First-principles data

## rhombohedral ordered ZnS0.8Te0.2 (space group #160)
vdW-DF2 results
cell volume (hexagonal axes): 709.0 Å³
number of atoms in the cell: 30
volume per atom: 23.63 Å³

## monoclinic Pb6SSeTe4 (space group #8)
r²SCAN results
cell volume (Z = 2): 786.4 Å³
volume per atom: 32.77 Å³